Calculated properties

TaNi4P2 (space group P42/mnm) | r2SCAN | interband imaginary permittivity ε″ at 0.5 eV: 86 | interband imaginary permittivity ε″ at 0.75 eV: 69 | interband imaginary permittivity ε″ at 1 eV: 41 | interband imaginary permittivity ε″ at 1.25 eV: 28 | interband imaginary permittivity ε″ at 1.5 eV: 21 | interband imaginary permittivity ε″ at 2 eV: 16
Ti2TaS6 (space group P-31m) | r2SCAN+rVV10 | interband imaginary permittivity ε″ at 3 eV: 3.9 | interband imaginary permittivity ε″ at 5 eV: 9.0
LaY2SnN (space group P4/mmm) | r2SCAN | interband imaginary permittivity ε″ at 0.5 eV: 1.7 | interband imaginary permittivity ε″ at 0.75 eV: 11 | interband imaginary permittivity ε″ at 1 eV: 28 | interband imaginary permittivity ε″ at 1.25 eV: 25 | interband imaginary permittivity ε″ at 1.5 eV: 14 | interband imaginary permittivity ε″ at 2 eV: 6.8
BaCuAs (space group P6_3/mmc) | r2SCAN+rVV10 | interband imaginary permittivity ε″ at 3 eV: 8.7 | interband imaginary permittivity ε″ at 5 eV: 6.6
NbVCo (space group Imma) | r2SCAN | interband imaginary permittivity ε″ at 0.5 eV: 95 | interband imaginary permittivity ε″ at 0.75 eV: 59 | interband imaginary permittivity ε″ at 1 eV: 47 | interband imaginary permittivity ε″ at 1.25 eV: 44 | interband imaginary permittivity ε″ at 1.5 eV: 40 | interband imaginary permittivity ε″ at 2 eV: 33
La3Rh3Ga8 (space group Immm) | r2SCAN | interband imaginary permittivity ε″ at 0.5 eV: 49 | interband imaginary permittivity ε″ at 0.75 eV: 41 | interband imaginary permittivity ε″ at 1 eV: 30 | interband imaginary permittivity ε″ at 1.25 eV: 28 | interband imaginary permittivity ε″ at 1.5 eV: 28 | interband imaginary permittivity ε″ at 2 eV: 26
Hf4RuCu (space group P4/mmm) | r2SCAN | interband imaginary permittivity ε″ at 0.5 eV: 48 | interband imaginary permittivity ε″ at 0.75 eV: 35 | interband imaginary permittivity ε″ at 1 eV: 28 | interband imaginary permittivity ε″ at 1.25 eV: 27 | interband imaginary permittivity ε″ at 1.5 eV: 27 | interband imaginary permittivity ε″ at 2 eV: 19
Y3HfAs4 (space group Cmmm) | r2SCAN | interband imaginary permittivity ε″ at 3 eV: 11 | interband imaginary permittivity ε″ at 5 eV: 10
YRh2Al9 (space group I4_1/amd) | r2SCAN | interband imaginary permittivity ε″ at 0.5 eV: 96 | interband imaginary permittivity ε″ at 0.75 eV: 71 | interband imaginary permittivity ε″ at 1 eV: 44 | interband imaginary permittivity ε″ at 1.25 eV: 36 | interband imaginary permittivity ε″ at 1.5 eV: 31 | interband imaginary permittivity ε″ at 2 eV: 30
Mg3Rh4Si (space group I4/mmm) | r2SCAN | interband imaginary permittivity ε″ at 3 eV: 10 | interband imaginary permittivity ε″ at 5 eV: 5.9
Sc2FePdC (space group P4/mmm) | r2SCAN | interband imaginary permittivity ε″ at 3 eV: 11 | interband imaginary permittivity ε″ at 5 eV: 8.0
YScGa2 (space group Amm2) | r2SCAN | interband imaginary permittivity ε″ at 3 eV: 10 | interband imaginary permittivity ε″ at 5 eV: 10
AcS (space group Fm-3m) | r2SCAN+rVV10 | interband imaginary permittivity ε″ at 3 eV: 0.54 | interband imaginary permittivity ε″ at 5 eV: 2.6
Ba2SnBr (space group C2/m) | r2SCAN+rVV10 | interband imaginary permittivity ε″ at 3 eV: 6.9 | interband imaginary permittivity ε″ at 5 eV: 3.6
Y5MgAl3 (space group P6_3/mcm) | r2SCAN | interband imaginary permittivity ε″ at 3 eV: 11 | interband imaginary permittivity ε″ at 5 eV: 6.8
TiIrAu (space group C2/m) | r2SCAN | interband imaginary permittivity ε″ at 3 eV: 21 | interband imaginary permittivity ε″ at 5 eV: 12